Calculated properties

Calculations on Ta5N6 (P63/mcm) with r2SCAN, harmonic yield a r2SCAN first phonon gap ω_top/ω_bottom (no gap = 1) of 1.86, a r2SCAN ZPE of 70.1 meV per atom and a phonon entropy at 298 K calculated with r2SCAN of 214 J/(mol K).
Calculations on Li16Ba3Te11 (R-3m) with r2SCAN+rVV10, harmonic yield a r2SCAN first phonon gap ω_top/ω_bottom (no gap = 1) of 1.53, a r2SCAN ZPE of 34.6 meV per atom and a phonon entropy at 298 K calculated with r2SCAN of 1011 J/(mol K).